Simulation summary

Formula; Space group; System; Method; Remark; Result; experiment
K2IrCl4F2; I4/mmm; -; hybrid DFT (HSE06); -; largest unsigned sphere-projected magnetic moment among iridium sites 0.52 Bohr magnetons; -
RaCa4Te5; C2/m; -; r2SCAN+rVV10 shifted to the HSE06 gap; -; "refractive index extrapolated to infinite wavelength 2.41; high-frequency dielectric constant 5.82; index of refraction n for 589 nm light 2.60; long-wavelength Δn 0.010; birefringence Δn at 589 nm 0.018; direct absorption edge (α = 1 μm⁻¹) 3.01 eV"; -
Zn5In2Te8; I-4m2; -; r2SCAN+rVV10; -; bulk modulus 41.5 GPa; -
Mg2Pd5ZnB2; P4/mbm; -; DFT (r2SCAN); -; "average Bader charge of Mg 1.63 e; average Bader charge of Pd -0.69 e; average Bader charge of Zn 0.30 e; average Bader charge of B -0.06 e"; -
hexagonal LiZnSb; -; -; DFT (r2SCAN); -; "strongest IR peak position 172 cm-1; absolute infrared intensity of the most intense band 487 km/mol; combined IR intensity of all vibrational modes 1292 km/mol; maximum polar LO phonon wavenumber 266 cm-1"; -
Y2Ir4Ga3Sn; P-4m2; -; DFT (r2SCAN); metallic, and in good metals electrons carry most of the heat; "ratio of bulk modulus to shear modulus 4.96; longitudinal sound velocity 4.09 km/s; S-wave velocity VS 1.63 km/s; average sound velocity 1.85 km/s; Debye temp. 207 K; amorphous limit of the lattice thermal conductivity 0.58 W m-1 K-1"; -
Ag8Au2Zn3; P-1; -; DFT (r2SCAN); -; atomic volume 17.4 Å^3/atom; -
Cs2Ag2MgBr6; R-3m; -; r2SCAN+rVV10; -; "electron occupation of the 5p subshell per cesium atom 6.0; barycentre of the filled part of the Cs 5p band referenced to the valence band edge Ev -7.20 eV; electron occupation of the 4d subshell per silver atom 9.9; barycentre of the filled part of the Ag 4d band referenced to the valence band edge Ev -2.50 eV; electron occupation of the 4p subshell per bromine atom 5.7; barycentre of the filled part of the Br 4p band referenced to the valence band edge Ev -1.74 eV"; -
Ce5Hf2O12; C2/m; -; r2SCAN+U; -; net spin moment 0.21 μB/atom; -
AgSe4; P2_1/c; -; r2SCAN+rVV10; -; "average volume of silver atoms by Bader partitioning 19.9 Å³; average volume of selenium atoms by Bader partitioning 25.9 Å³"; -
InGa2As3; Cc; n-type conduction; r2SCAN with spin–orbit coupling; The undoped crystal's own electrons and holes change the coefficient by 10 μV/K or more up to 10¹⁸ per cm³ at 900 K, and the second set's often at heavier doping and lower temperature too. Those values hang on the gap, and on giving electrons and holes the same relaxation time. r2SCAN usually makes a gap too narrow. HSE06 gives these bands a gap of 0.91 eV; "peak τ-scaled power factor σS²/τ at room temperature 0.75 ×10¹⁰ W/(m K² s); peak τ-scaled power factor σS²/τ at 600 K 3.0 ×10¹⁰ W/(m K² s); peak τ-scaled power factor σS²/τ at 900 K 12 ×10¹⁰ W/(m K² s)"; -
ordered Ba0.5Sr0.25Ca0.25; F-43m; -; DFT (r2SCAN); -; bulk modulus 11 GPa; -
Rb2GaSb2; Pnma; 121Sb Mössbauer parameters; r2SCAN+rVV10; -; mean isomer shift δ with respect to InSb -0.02 mm/s; -
ordered In0.75Al0.25P; P-43m; valence-band holes; HSE06 with spin–orbit coupling; -; "S (300 K, doping 1e+18 cm⁻³) 552 μV/K; S (300 K, doping 1e+19 cm⁻³) 357 μV/K; S (300 K, doping 1e+20 cm⁻³) 179 μV/K; S (300 K, doping 1e+21 cm⁻³) 54 μV/K"; -
K3LuSb2O6; P-3m1; -; r2SCAN shifted to the HSE06 gap; -; "refractive index extrapolated to infinite wavelength 1.87; high-frequency dielectric constant 3.49; index of refraction n for 589 nm light 1.92; long-wavelength Δn 0.076; birefringence Δn at 589 nm 0.096; Abbe number 21"; -
LiO; Pnma; -; rVV10; doubtful: it includes the strain energy of another functional's geometry; ΔEf -1.60 eV/atom; Li2O2 (P63/mmc): formation enthalpy = -634.3 kJ/mol (298.15 K)